La5Pb3I in P63/mcm; r2SCAN; permittivity at 633 nm (ε1): 8.1; permittivity at 633 nm (ε2): 17
Au3RhZr2 in P4mm, #99; r2SCAN; permittivity at 633 nm (ε1): 15; permittivity at 633 nm (ε2): 19
RuLa3Br3 in I4132, #214; r²SCAN+rVV10; permittivity at 633 nm (ε1): 8.0; permittivity at 633 nm (ε2): 5.9
Rh4HfCaSi4 in P4/mmm, #123; r2SCAN; permittivity at 633 nm (ε1): -0.03; permittivity at 633 nm (ε2): 17
SnPtRuMg in Pmmm, #47; r2SCAN; permittivity at 633 nm (ε1): 5.4; permittivity at 633 nm (ε2): 22
Hg2TeSe in P-4m2, #115; r²SCAN+rVV10; permittivity at 633 nm (ε1): 9.2; permittivity at 633 nm (ε2): 9.6
Al8ScY3 in R3m, #160; r2SCAN; permittivity at 633 nm (ε1): 2.6; permittivity at 633 nm (ε2): 37
Ru6Ta5Hf in Cmmm, #65; r2SCAN; permittivity at 633 nm (ε1): 8.7; permittivity at 633 nm (ε2): 21
Pt4Co5 in I4/mmm, #139; r2SCAN; permittivity at 633 nm (ε1): -15; permittivity at 633 nm (ε2): 27
In4AgPt3Ba2 in P-4m2, #115; r2SCAN; permittivity at 633 nm (ε1): -7.6; permittivity at 633 nm (ε2): 16
PdAuZn in I4mm; r2SCAN; permittivity at 633 nm (ε1): -12; permittivity at 633 nm (ε2): 8.8
AgLi in I41/amd, #141; r2SCAN; permittivity at 633 nm (ε1): -16; permittivity at 633 nm (ε2): 7.5
Zn5Sc3 in I4/mmm, #139; r2SCAN; permittivity at 633 nm (ε1): 2.8; permittivity at 633 nm (ε2): 17
Al3AuLa2 in P63/mmc, #194; r2SCAN; permittivity at 633 nm (ε1): -2.7; permittivity at 633 nm (ε2): 25
Zn8Ag3Ba3 in Immm, #71; r2SCAN; permittivity at 633 nm (ε1): -6.2; permittivity at 633 nm (ε2): 14
Rh2Cr in P63/mmc, #194; r2SCAN; permittivity at 633 nm (ε1): -11; permittivity at 633 nm (ε2): 36
Zn4PtIrLa2 in Amm2, #38; r2SCAN; permittivity at 633 nm (ε1): 1.8; permittivity at 633 nm (ε2): 18
MoSc4Si3 in I4/mcm, #140; r2SCAN; permittivity at 633 nm (ε1): 5.7; permittivity at 633 nm (ε2): 17
dysprosium antimonide in Fm-3m, #225; r²SCAN+rVV10; permittivity at 633 nm (ε1): 8.0; permittivity at 633 nm (ε2): 12
Co3Rh2Ga8 in Cmmm; r2SCAN; permittivity at 633 nm (ε1): -5.1; permittivity at 633 nm (ε2): 15
Zr8C3N4 in C2/m, #12; r2SCAN; permittivity at 633 nm (ε1): -2.4; permittivity at 633 nm (ε2): 16
Mg4Pt5Ga in P4/mmm; r2SCAN; permittivity at 633 nm (ε1): -7.9; permittivity at 633 nm (ε2): 16
Mg2Ni3Sn3 in P63/mcm; r2SCAN; permittivity at 633 nm (ε1): -6.4; permittivity at 633 nm (ε2): 27
CaCo2Si in R-3m; r2SCAN; permittivity at 633 nm (ε1): 0.22; permittivity at 633 nm (ε2): 15